With G0W0 from r2SCAN, we obtain for HfTeO5 (C2/c) (start: r²SCAN) a minimum direct gap from r²SCAN-based G₀W₀ of 4.79 eV and an E$_{g}$,dir − E$_{g}$ (G0W0 on r2SCAN) of 0.15 eV.
Calculations on Cs$_{3}$AsSe$_{4}$ (Pnma, #62) (start: r²SCAN) with G0W0 from r2SCAN yield a minimum direct gap from r²SCAN-based G₀W₀ of 3.36 eV and an E$_{g}$,dir − E$_{g}$ (G0W0 on r2SCAN) of 0.00 eV.